Computed values

With DFT-r2SCAN, we obtain for BaAl(BO3)F2 in P-62c a mean phonon frequency (Ba) of 96 cm-1, a mean phonon frequency (Al) of 464 cm-1, a mean phonon frequency (B) of 915 cm-1, a mean phonon frequency (O) of 530 cm-1 and a mean phonon frequency (F) of 279 cm-1.
Calculations on Hf2S (dihafnium sulfide) in P63/mmc, no. 194 with DFT-r2SCAN yield a mean phonon frequency (Hf) of 125 cm-1 and a mean phonon frequency (S) of 290 cm-1.
Calculations on Ba3TiNb2O9 in P-3m1, no. 164 with r2SCAN+U yield a mean phonon frequency of 301 cm-1, a Debye temperature of the mean phonon frequency of 578 K, a zero point energy of 56.1 meV/atom and an isochoric specific heat at 298 K of 0.389 J/(g K).
With DFT-r2SCAN, we obtain for L21 Fe2NbAl a mean phonon frequency (Fe) of 250 cm-1, a mean phonon frequency (Nb) of 217 cm-1 and a mean phonon frequency (Al) of 334 cm-1.
With DFT-r2SCAN, we obtain for Y4Al2O9 (yttrium aluminum monoclinic) in P21/c, no. 14 a mean phonon frequency (Y) of 185 cm-1, a mean phonon frequency (Al) of 497 cm-1 and a mean phonon frequency (O) of 437 cm-1.
Calculations on KCdCl3 in Pnma with r2SCAN+rVV10 yield a mean phonon frequency (K) of 108 cm-1, a mean phonon frequency (Cd) of 101 cm-1 and a mean phonon frequency (Cl) of 158 cm-1.
With r2SCAN+rVV10, we obtain for RbAuBr4 (rubidium tetrabromoaurate(III)) in P21/c, no. 14 a mean phonon frequency (Rb) of 64 cm-1, a mean phonon frequency (Au) of 115 cm-1 and a mean phonon frequency (Br) of 109 cm-1.
With r2SCAN+rVV10, we obtain for Cs2ThBr5Cl in I4mm a mean phonon frequency (Cs) of 44 cm-1, a mean phonon frequency (Th) of 104 cm-1, a mean phonon frequency (Br) of 91 cm-1 and a mean phonon frequency (Cl) of 134 cm-1.
Calculations on Mg3Se2S in Immm, no. 71 with DFT-r2SCAN yield a mean phonon frequency (Mg) of 207 cm-1, a mean phonon frequency (Se) of 138 cm-1 and a mean phonon frequency (S) of 212 cm-1.
Calculations on L12 TmAl3 with DFT-r2SCAN yield a mean phonon frequency (Tm) of 130 cm-1 and a mean phonon frequency (Al) of 237 cm-1.
With DFT-r2SCAN, we obtain for Ba2CuIrO6 in I4/m, no. 87 a mean phonon frequency (Ba) of 108 cm-1, a mean phonon frequency (Cu) of 179 cm-1, a mean phonon frequency (Ir) of 193 cm-1 and a mean phonon frequency (O) of 372 cm-1.
Calculations on NiRe2O8 in C2/m with r2SCAN+U+rVV10 yield a mean phonon frequency (Ni) of 223 cm-1, a mean phonon frequency (Re) of 205 cm-1 and a mean phonon frequency (O) of 475 cm-1.
With DFT-r2SCAN, we obtain for Mg2ZnP2 in P3m1, no. 156 a mean phonon frequency (Mg) of 222 cm-1, a mean phonon frequency (Zn) of 129 cm-1 and a mean phonon frequency (P) of 253 cm-1.
Calculations on Ba7Sc(BO3)6 in R-3, no. 148 with DFT-r2SCAN yield a mean phonon frequency of 426 cm-1, a Debye temperature of the mean phonon frequency of 817 K, a widest phonon gap of 234 cm-1, a zero point energy of 79.2 meV/atom and an isochoric specific heat at 298 K of 0.417 J/(g K).
Calculations on CuSe6F2 in P-1, no. 2 with r2SCAN+rVV10 yield a mean phonon frequency (Cu) of 172 cm-1, a mean phonon frequency (Se) of 142 cm-1 and a mean phonon frequency (F) of 225 cm-1.
Calculations on Be2SeS in I-42d, no. 122 with DFT-r2SCAN yield a mean phonon frequency (Be) of 494 cm-1, a mean phonon frequency (Se) of 177 cm-1 and a mean phonon frequency (S) of 291 cm-1.
Calculations on SmBS3 in Pna21, no. 33 with DFT-r2SCAN yield a mean phonon frequency (Sm) of 99 cm-1, a mean phonon frequency (B) of 627 cm-1 and a mean phonon frequency (S) of 255 cm-1.
Calculations on GaTeS3 in P21/c, no. 14 with r2SCAN+rVV10 yield a mean phonon frequency (Ga) of 181 cm-1, a mean phonon frequency (Te) of 108 cm-1 and a mean phonon frequency (S) of 233 cm-1.
With DFT-r2SCAN, we obtain for OsSe2 in Pa-3 a mean phonon frequency of 199 cm-1, a Debye temperature of the mean phonon frequency of 381 K, a widest phonon gap of 8 cm-1, a zero point energy of 37.0 meV/atom and an isochoric specific heat at 298 K of 0.198 J/(g K).
With r2SCAN+rVV10, we obtain for RbSnSe2S in P-1 a mean phonon frequency (Rb) of 63 cm-1, a mean phonon frequency (Sn) of 140 cm-1, a mean phonon frequency (Se) of 128 cm-1 and a mean phonon frequency (S) of 220 cm-1.
Calculations on LiMgN in Pnma with DFT-r2SCAN yield a mean phonon frequency (Li) of 431 cm-1, a mean phonon frequency (Mg) of 336 cm-1 and a mean phonon frequency (N) of 451 cm-1.
Calculations on W7MoSe16 in P-6m2, no. 187 with r2SCAN+rVV10 yield a mean phonon frequency (W) of 168 cm-1, a mean phonon frequency (Mo) of 238 cm-1 and a mean phonon frequency (Se) of 200 cm-1.
With DFT-r2SCAN, we obtain for Ga4SnO7 in Pmn21 a mean phonon frequency (Ga) of 248 cm-1, a mean phonon frequency (Sn) of 122 cm-1 and a mean phonon frequency (O) of 460 cm-1.
With r2SCAN+U, we obtain for NiGa2O4 (nickel gallium oxide) in P4122, no. 91 a mean phonon frequency (Ni) of 246 cm-1, a mean phonon frequency (Ga) of 245 cm-1 and a mean phonon frequency (O) of 485 cm-1.
With r2SCAN+rVV10, we obtain for Ag2TeSe2S in Cc, no. 9 a mean phonon frequency (Ag) of 69 cm-1, a mean phonon frequency (Te) of 118 cm-1, a mean phonon frequency (Se) of 124 cm-1 and a mean phonon frequency (S) of 215 cm-1.
Calculations on Bi3Ru3O11 in Pn-3 with DFT-r2SCAN yield a mean phonon frequency of 336 cm-1, a Debye temperature of the mean phonon frequency of 644 K, a widest phonon gap of 11 cm-1, a zero point energy of 62.4 meV/atom and an isochoric specific heat at 298 K of 0.300 J/(g K).
Calculations on Li3FeF6 in Pna21 with r2SCAN+U yield a mean phonon frequency (Li) of 358 cm-1, a mean phonon frequency (Fe) of 279 cm-1 and a mean phonon frequency (F) of 289 cm-1.
With DFT-r2SCAN, we obtain for La2MgPtO6 in R-3, no. 148 a mean phonon frequency (La) of 124 cm-1, a mean phonon frequency (Mg) of 354 cm-1, a mean phonon frequency (Pt) of 202 cm-1 and a mean phonon frequency (O) of 407 cm-1.
Calculations on CaMgSe2 in P4/mmm, no. 123 with DFT-r2SCAN yield a mean phonon frequency (Ca) of 201 cm-1, a mean phonon frequency (Mg) of 145 cm-1 and a mean phonon frequency (Se) of 124 cm-1.
Calculations on YMgCrS4 in Imma, no. 74 with DFT-r2SCAN yield a mean phonon frequency (Y) of 151 cm-1, a mean phonon frequency (Mg) of 242 cm-1, a mean phonon frequency (Cr) of 208 cm-1 and a mean phonon frequency (S) of 245 cm-1.
With DFT-r2SCAN, we obtain for ZrF4 (zirconium fluoride) in P21/c, no. 14 a mean phonon frequency (Zr) of 251 cm-1 and a mean phonon frequency (F) of 320 cm-1.
Calculations on ScNbNi2Sn2 in R3m, no. 160 with DFT-r2SCAN yield a mean phonon frequency (Sc) of 224 cm-1, a mean phonon frequency (Nb) of 182 cm-1, a mean phonon frequency (Ni) of 207 cm-1 and a mean phonon frequency (Sn) of 149 cm-1.